- zinc-blende silver monoiodide: r2SCAN+D4 cell volume V (8 atoms) 279.7 Å³
- GeS5Sr2Zn [P4/nmm, No. 129]: r2SCAN cell volume V (Z = 2) 466.0 Å³, volume per atom 25.89 Å³
- rock-salt potassium bromide [Fm-3m, No. 225]: PBEsol cell volume V (8 atoms) 281.7 Å³, volume per atom 35.22 Å³
- fluorite-type In2Pt: WC cell volume V 258.8 Å³, number of atoms in the cell 12, volume per atom 21.57 Å³
- SSeW [C2/m, No. 12]: PBE+D3(BJ) cell volume V (24 atoms) 448.5 Å³
- O4Sn2Ti [P4_2/mbc, No. 135]: r2SCAN+U cell volume V (Z = 4) 432.6 Å³
- Cu6Ni [C2/m, No. 12]: PBEsol cell volume V (Z = 2) 156.4 Å³
- B2Ca3N4 [Immm, No. 71]: r2SCANh cell volume V 244.1 Å³, number of formula units Z 2
- O5WZr [I4mm, No. 107]: PET-OMAD-S (machine-learned potential) cell volume V (14 atoms) 272.6 Å³
- NbO [Pm-3m]: LDA cell volume V 71.37 Å³, number of formula units Z 3
- Nb2CuN [P63/mmc]: PBE cell volume V 111.0 Å³, number of formula units Z 2
- Ba3MgO [Pm-3m, No. 221]: r2SCAN+rVV10 cell volume V (5 atoms) 172.7 Å³, volume per atom 34.54 Å³
- potassium auride [P6_3/mmc, No. 194]: r2SCAN+rVV10 cell volume V 130.5 Å³, number of formula units Z 2
- CaF8Pb2Ra [P4/mmm, No. 123]: r2SCAN cell volume V (Z = 1) 207.5 Å³
- Hf2N3Y2 [C2/m, No. 12]: r2SCAN cell volume V (14 atoms) 212.0 Å³
- AlAsGa3P2Sb [Pmm2, No. 25]: GFN1-xTB (tight binding) cell volume V 189.8 Å³, number of atoms in the cell 8